Calculated properties

Compound; Theory; Electron barrier from the first layer into the second [eV]; Hole barrier from the first layer into the second [eV]; Calculated first layer's gap [eV]; Calculated second layer's gap [eV]
In0.4375Al0.5Ga0.0625As/GaAsSb (Sb content 62.5%) (substrate: InP(001)); HSE06 with spin–orbit coupling; 0.043; -0.791; 1.396; 0.648